Q: What does r2SCAN+rVV10 give for C17H10N2O4 (P-1, No. 2)?
A: The V/N is 10 Å³ per atom.